DFT results

r²SCAN+U gives BaDyFe2O5 [Pmma, no. 51] (remark: has imaginary modes) a most imaginary phonon frequency of -55 1/cm, a phonon cutoff frequency of 683 1/cm and a highest long-wavelength LO phonon frequency ω_LO of 663 1/cm.
r2SCAN gives Ag2ZrF6 [P42/mnm, no. 136] (remark: has imaginary modes) a most imaginary phonon frequency of -26 1/cm and a phonon cutoff frequency of 577 1/cm.
r2SCAN predicts that β-Li3N (remark: has imaginary modes) has a most imaginary phonon frequency of -67 1/cm, a phonon cutoff frequency of 706 1/cm and a highest long-wavelength LO phonon frequency ω_LO of 654 1/cm.
r²SCAN+U predicts that Sr2NbMoO6 [C2/m, no. 12] (remark: has imaginary modes) has a most imaginary phonon frequency of -55 1/cm and a phonon cutoff frequency of 803 1/cm.